Simulation summary

Within DFT (r2SCAN), Lu2CuO4 (I4/mmm) is found to have a density of states effective mass for electrons of 2.6 mₑ, an effective density of states in the conduction band at room temperature of 1.1e+20 per cm³, a separation between the lowest conduction band and the next one of the same spin of 4.46 eV, an effective mass of holes of 0.47 mₑ, a hole DOS mass m_dh of 2.8 mₑ and an effective density of states for holes at room temperature of 1.1e+20 per cm³.
CsTl2MgCl5 (Immm) was studied in r²SCAN+rVV10, where its density of states effective mass for electrons equals 1.3 mₑ, its effective density of states in the conduction band at room temperature equals 3.7e+19 per cm³, its energy separation to the next conduction band equals 0.22 eV, its effective mass of holes equals 0.87 mₑ, its hole DOS mass m_dh equals 1.4 mₑ and its effective density of states for holes at room temperature equals 4.1e+19 per cm³.
Within DFT (r2SCAN), LiTaAs2O6 (C2) is found to have a density of states effective mass for electrons of 8.0 mₑ, an effective density of states in the conduction band at room temperature of 5.6e+20 per cm³, an energy separation to the next conduction band of 0.00 eV, an effective mass of holes of 4.0 mₑ, a hole DOS mass m_dh of 6.2 mₑ and an effective density of states for holes at room temperature of 3.9e+20 per cm³.
KAlSi3O8 (P-1) was studied in DFT (r2SCAN), where its density of states effective mass for electrons equals 0.51 mₑ, its effective density of states in the conduction band at room temperature equals 9e+18 per cm³, its energy separation to the next conduction band equals 2.58 eV, its effective mass of holes equals 6.4 mₑ, its hole DOS mass m_dh equals 8.5 mₑ and its effective density of states for holes at room temperature equals 6.2e+20 per cm³.
CrP2O8 (C2/c) was studied in DFT (r2SCAN), where its density of states effective mass for electrons equals 2.7 mₑ, its effective density of states in the conduction band at room temperature equals 1.1e+20 per cm³, its separation between the lowest conduction band and the next one of the same spin equals 0.00 eV, its energy offset to the CBM of the other spin channel equals 1.86 eV, its effective mass of holes equals 1.9 mₑ and its hole DOS mass m_dh equals 4.1 mₑ.
CaZnF4 (I4_1/amd) was studied in DFT (r2SCAN), where its density of states effective mass for electrons equals 0.64 mₑ, its effective density of states in the conduction band at room temperature equals 1.3e+19 per cm³, its energy separation to the next conduction band equals 3.29 eV, its effective mass of holes equals 5.5 mₑ, its hole DOS mass m_dh equals 16 mₑ and its effective density of states for holes at room temperature equals 1.6e+21 per cm³.
Within DFT (r2SCAN), CsCO2N6 (P2_1/c) is found to have a density of states effective mass for electrons of 19 mₑ, an effective density of states in the conduction band at room temperature of 2e+21 per cm³, an energy separation to the next conduction band of 0.00 eV, an effective mass of holes of 5.9 mₑ, a hole DOS mass m_dh of 7.8 mₑ and an effective density of states for holes at room temperature of 5.4e+20 per cm³.
Th2(BO4)(PO4) (P2_1/c) was studied in DFT (r2SCAN), where its density of states effective mass for electrons equals 33 mₑ, its effective density of states in the conduction band at room temperature equals 4.7e+21 per cm³, its energy separation to the next conduction band equals 0.00 eV, its effective mass of holes equals 7.4 mₑ, its hole DOS mass m_dh equals 7.7 mₑ and its effective density of states for holes at room temperature equals 5.4e+20 per cm³.
KPuO(AsO4) (C2/c) was studied in DFT (r2SCAN), where its density of states effective mass for electrons equals 8.8 mₑ, its effective density of states in the conduction band at room temperature equals 6.5e+20 per cm³, its separation between the lowest conduction band and the next one of the same spin equals 0.14 eV, its energy offset to the CBM of the other spin channel equals 1.38 eV, its effective mass of holes equals 6.0 mₑ and its hole DOS mass m_dh equals 11 mₑ.
C10H8BrN (P2_1/c) was studied in r²SCAN+rVV10, where its density of states effective mass for electrons equals 2.4 mₑ, its effective density of states in the conduction band at room temperature equals 9.5e+19 per cm³, its energy separation to the next conduction band equals 0.00 eV, its effective mass of holes equals 12 mₑ, its hole DOS mass m_dh equals 8.9 mₑ and its effective density of states for holes at room temperature equals 6.6e+20 per cm³.
RbAsCl6 (F-43m) was studied in r²SCAN+rVV10, where its density of states effective mass for electrons equals 0.51 mₑ, its effective density of states in the conduction band at room temperature equals 9.1e+18 per cm³, its energy separation to the next conduction band equals 4.66 eV, its effective mass of holes equals 2.2 mₑ, its hole DOS mass m_dh equals 8.9 mₑ and its effective density of states for holes at room temperature equals 6.7e+20 per cm³.
Within r²SCAN+rVV10, OsCl2F3 (P-1) is found to have a density of states effective mass for electrons of 21 mₑ, an effective density of states in the conduction band at room temperature of 2.4e+21 per cm³, a separation between the lowest conduction band and the next one of the same spin of 0.02 eV, an effective mass of holes of 10 mₑ, a hole DOS mass m_dh of 13 mₑ and an effective density of states for holes at room temperature of 1.2e+21 per cm³.